First-principles data

PBEsol run on CoPd₅ (P-62m, No. 189) finished: unit cell volume = 84.46 Å³, number of atoms in the cell = 6
optB86b-vdW run on diopside (calcium magnesium disilicate) (C2/c, No. 15) finished: unit cell volume (Z = 4) = 442.8 Å³
PET-OMat-S (machine-learned potential) run on ordered Sr₀.₅Ca₀.₅S (R-3m, No. 166) finished: unit cell volume (hexagonal axes) = 306.6 Å³, number of atoms in the cell = 12
PET-OMat-S (machine-learned potential) run on KYCl₂Br₂ (R3m, No. 160) finished: unit cell volume (hexagonal axes, Z = 3) = 567.2 Å³